Calculated properties

C49 zirconium disilicide by PBEsol => unit cell volume (12 atoms) 196.0 Å³, volume per atom 16.33 Å³